Calculated properties

Formula, Space group, Case, Method, Remark, Result, experiment
La4N2Te3, C2/m, -, r2SCAN+rVV10, -, "rms displacement at 298 K (Te, a) 0.109 Å; rms displacement at 298 K (Te, b) 0.099 Å; rms displacement at 298 K (Te, c) 0.128 Å", -
(100) YAu2GaAl surface, P4/nmm, "outermost layer YAu2GaAl, subsurface YAu2GaAl", r2SCAN, -, surface energy 1.31 J/m2, -
NbPt3Zn2, P4/mmm, -, r2SCAN, -, colour CIELAB (L*) 81; colour CIELAB (a*) 2; colour CIELAB (b*) 2; colour CIELAB (C*) 3, -
Cu(111) in contact with Mo2C(101), -, -, r2SCAN+rVV10, -, work of separation 3.28 J/m²; work of adhesion (at most twice the metal's surface energy) 3.28 J/m²; spacing 1.69 Å, "Cu on Mo2C: work of adhesion 2.5 J/m² (1373 K, liquid metal, nonreactive, contact angle)"
Tl2TcI2Cl4, C2/m, -, r2SCAN+rVV10, -, distance to the next valence band of its spin 0.01 eV, -
Ti5Ni4Ru, P4/mmm, -, r2SCAN, -, formation energy -0.42 eV/atom, -
KOCN, Ima2, -, r2SCAN, -, shear modulus 15 GPa; Young's modulus 37 GPa, -
Ti4Co5Al, P4/mmm, -, r2SCAN, -, permittivity at 633 nm (ε1) 14; permittivity at 633 nm (ε2) 20, -
Sr4YBi2AlO12, P-1, -, r2SCAN+rVV10, -, density 6.57 g/cm³; energy above competing phases 35 meV/atom; cohesive energy 5.37 eV/atom, -
Ca2TiO4, Pbca, -, r2SCAN, -, shear modulus 68 GPa; Young's modulus 177 GPa, -
Rb3ZnNi2F9, P-3m1, -, r2SCAN+U, -, electron mass (in the ab plane) 3.7 m_e; electron mass (along c) 8.6 m_e, -
WCr3Ir4, I4/mmm, -, r2SCAN+SOC, -, "orbital moments (spins along c, W) -0.068 μB; orbital moments (spins along a, W) -0.051 μB", -
MnP2S8, P-1, -, r2SCAN+rVV10, -, elastic constant (C24) 12.7 GPa; elastic constant (C25) 1.5 GPa; elastic constant (C26) 4.1 GPa; elastic constant (C34) 18.2 GPa; elastic constant (C35) 3.4 GPa; elastic constant (C36) -4.3 GPa, -
RbBiO3, R-3, -, r2SCAN, -, energy above hull 0.0 meV/atom; cohesive energy 3.57 eV/atom; density 6.19 g/cm³; formation energy with spin-orbit coupling -1.173 eV/atom, -
LiBa3OsO6, R-3c, -, r2SCAN, -, formation energy -2.39 eV/atom, -
Li2TlGaO4, I-42m, -, r2SCAN, -, electron mass (in the ab plane) 0.30 m_e; electron mass (along c) 0.33 m_e, -
Li4SnIrO6, C2, -, r2SCAN shifted to the HSE06 gap, -, calculated onset above band gap 0.01 eV; onset of direct absorption at 10 per μm 1.77 eV; efficiency of an ideal solar cell 0.5 μm thick by direct absorption 21.8 %, -
CuPdF5, Immm, -, r2SCAN shifted to the HSE06 gap, -, onset of direct absorption at 10 per μm 1.75 eV; efficiency of an ideal solar cell 0.5 μm thick by direct absorption 21.3 %, -
Mn4GeS8, R-3m, "neutral native Ge interstitial, 26-atom cell, from the pure elements", r2SCAN+rVV10, -, formation energy 0.10 eV, -
Li2BeBr4, I-42m, -, r2SCAN+rVV10, -, field gradient Vzz (Li) 0.049 ×10²¹ V/m²; field gradient's asymmetry (Li) 0.76; quadrupole coupling size (Li) 0.047 MHz; highest NQR line (Li) 0.026 MHz; field gradient Vzz (Be) 0.025 ×10²¹ V/m²; field gradient's asymmetry (Be) 0.00, -
LiMgSbO4, Imma, -, r2SCAN, -, mean Bader charge (Li) 0.91 e; mean Bader charge (Mg) 1.75 e; mean Bader charge (Sb) 2.98 e; mean Bader charge (O) -1.41 e, -
ZrPd4Sb, Cmmm, -, r2SCAN, -, mean Bader basin volume (Zr) 12.9 Å³; mean Bader basin volume (Pd) 17.3 Å³; mean Bader basin volume (Sb) 18.4 Å³, -
(31-1) CoF3 surface, C2/c, "outermost layer 2 F, subsurface F, from the bulk band edges", HSE06, -, surface ionization energy 11.73 eV, -
Pb(111) in contact with β-silicon nitride-structured Si3N4(10−10), -, -, r2SCAN+rVV10, this method failed its lab check, work of separation 1.22 J/m²; work of adhesion (at most twice the metal's surface energy) 0.93 J/m²; contact angle 0 degrees, -
MgTiRuIr, F-43m, +1% biaxial strain in the (111) plane, r2SCAN, -, "density of states within about 0.2 eV of the Fermi level 0.655 states/eV per atom; mean Fermi velocity 4.696 10⁵ m/s; energy relative to the unstrained cell 2.946 meV/atom; mean in-plane stress, positive in tension 3.223 GPa", -
Y2In, P63/mmc, -, r2SCAN, -, rms displacement along one axis at 0 K (Y) 0.045 Å; rms displacement along one axis at 0 K (In) 0.041 Å, -
Bi2CoTiO6, R3, -, r2SCAN+U, -, distance to the next valence band of its spin 0.10 eV, -
Mo2Pd4Pt3, P-1, -, r2SCAN, -, colour CIELAB (L*) 86; colour CIELAB (a*) 0.00; colour CIELAB (b*) -1; colour CIELAB (C*) 1, -
BaP10, Cmc2_1, holes, r2SCAN+SOC, -, Seebeck coefficient at 900 K (doping 1e+18 per cm³) 720 μV/K; Seebeck coefficient at 900 K (doping 1e+19 per cm³) 529 μV/K; Seebeck coefficient at 900 K (doping 1e+20 per cm³) 333 μV/K; Seebeck coefficient at 900 K (doping 1e+21 per cm³) 153 μV/K, -
CsCdScF6, Imma, -, r2SCAN, -, "electrons per atom (filled shells, F 2p) 5.7; band centre from the valence band top (filled shells, F 2p) -2.11 eV", -
ZrVSe4, P2/m, "sheet, 2 layers", r2SCAN+D3(BJ), -, cleavage energy 0.44 J/m2, -
AuBiSb, P2_13, -, r2SCAN+rVV10, -, quadrupole coupling size (Sb) 52.2 MHz; highest NQR line (Sb) 15.7 MHz, -